{"formula": "GaAu4La2Ge3", "sg": "#21", "case": "tin substituting for germanium (4-fold site), site fraction 1/9", "xc": "DFT-HSE06", "energy of substitution [eV]": -0.09}
{"formula": "HfGe3O8", "sg": "#12", "case": "indium substituting for germanium (site 2 of 2), site fraction 1/9", "xc": "DFT-HSE06", "remark": "doubtful: it includes the strain energy of another functional's geometry", "energy of substitution [eV]": 3.23}
{"formula": "MgLa2Pt3Zn4", "sg": "C222", "case": "Hg substituting for Zn (site 1 of 3), 1 in 12", "xc": "optPBE-vdW", "remark": "doubtful: it includes the strain energy of another functional's geometry", "energy of substitution [eV]": 0.71}
{"formula": "Tl3Sr5", "sg": "#69", "case": "cadmium substituting for thallium (10-fold site), site fraction 1/12", "xc": "DFT-PBEsol", "energy of substitution [eV]": 0.41}
{"formula": "WAs2 (tungsten diarsenide)", "sg": "#12", "case": "germanium substituting for arsenic (6-fold site), site fraction 1/24", "xc": "DFT (LDA)", "remark": "doubtful: it includes the strain energy of another functional's geometry", "energy of substitution [eV]": -0.17}
{"formula": "GaPt3Sr2Si4", "sg": "#21", "case": "aluminum substituting for silicon (site 1 of 3), site fraction 1/12", "xc": "LAK", "remark": "doubtful: it includes the strain energy of another functional's geometry", "energy of substitution [eV]": -0.54}
{"formula": "Cd3Zn2S2Se3", "sg": "Cm", "case": "I substituting for Se (next to 1 Cd and 3 Zn), 1 in 9", "xc": "r2SCAN+D3(BJ)", "energy of substitution [eV]": 1.57}
{"formula": "Cu2InGaO4", "sg": "P-3m1", "case": "Si substituting for Ga, 1 in 4", "xc": "DFT-PBEsol", "energy of substitution [eV]": -0.35}
{"formula": "Ca3PtGa3Sn2", "sg": "P31m", "case": "Zn substituting for Sn, 1 in 6", "xc": "DFT-PBEsol", "energy of substitution [eV]": 0.72}
{"formula": "D019 SnNi3", "case": "antimony substituting for tin, site fraction 1/6", "xc": "MACE-MPA-0 (machine-learned potential)", "energy of substitution [eV]": 0.12}
{"formula": "Heusler AlCo2Ti", "case": "tantalum substituting for cobalt, site fraction 1/16", "xc": "DFT (LDA)", "remark": "doubtful: it includes the strain energy of another functional's geometry", "energy of substitution [eV]": 2.90}
{"formula": "Ni7CaSr2B2", "sg": "#12", "case": "platinum substituting for nickel (6-fold site), site fraction 1/21", "xc": "SevenNet-l3i5 (machine-learned potential)", "energy of substitution [eV]": -1.38}
{"formula": "Ga2ZnIr3", "sg": "#123", "case": "magnesium substituting for zinc, site fraction 1/4", "xc": "BEEF-vdW", "remark": "doubtful: it includes the strain energy of another functional's geometry", "energy of substitution [eV]": -0.62}
{"formula": "L21 AlCu2Ti", "case": "gallium substituting for titanium, site fraction 1/8", "xc": "DFT (LDA)", "remark": "doubtful: it includes the strain energy of another functional's geometry", "energy of substitution [eV]": 1.16}
{"formula": "Zr2S3Te", "sg": "C2/m", "case": "Br substituting for S (site 2 of 3), 1 in 18", "xc": "r2SCAN+rVV10", "energy of substitution [eV]": 0.16}
{"formula": "AgGaSe2 (silver gallium selenide)", "sg": "#115", "case": "zinc substituting for gallium, site fraction 1/8", "xc": "mBEEF", "remark": "doubtful: it includes the strain energy of another functional's geometry", "energy of substitution [eV]": 0.42}
{"formula": "zinc-blende gallium antimonide", "sg": "#216", "case": "tellurium substituting for antimony, site fraction 1/16", "xc": "DFT-r2SCAN", "remark": "doubtful", "energy of substitution [eV]": 0.50}
{"formula": "2H-WTe2", "sg": "P63/mmc", "case": "Bi substituting for Te, 1 in 16", "xc": "rev-vdW-DF2", "energy of substitution [eV]": 1.52}
{"formula": "Al2CuNiPt2Ti2", "sg": "#115", "case": "gallium substituting for nickel, site fraction 1/4", "xc": "DFT-HSE06", "energy of substitution [eV]": 0.55}
{"formula": "kesterite ZnCu2GeTe4", "case": "iron substituting for germanium, site fraction 1/4", "xc": "DFT-r2SCAN", "energy of substitution [eV]": 0.32}
{"formula": "Cu2ZnSnSe4 (CZTSe)", "sg": "#121", "case": "rhodium substituting for tin, site fraction 1/4", "xc": "r2SCAN+D3(BJ)-ATM", "energy of substitution [eV]": 1.43}
{"formula": "AlGaInP3", "sg": "#6", "case": "silicon substituting for gallium (site 1 of 2), site fraction 1/4", "xc": "DFT-PBEsol", "remark": "doubtful", "energy of substitution [eV]": 1.23}
{"formula": "Cd2SeTe", "sg": "#156", "case": "zinc substituting for cadmium (next to 1 Se and 3 Te), site fraction 1/16", "xc": "DFT-PBEsol", "energy of substitution [eV]": -0.12}
{"formula": "Rh2PtS4", "sg": "#141", "case": "bismuth substituting for sulfur, site fraction 1/16", "xc": "SevenNet-l3i5 (machine-learned potential)", "remark": "doubtful", "energy of substitution [eV]": 0.80}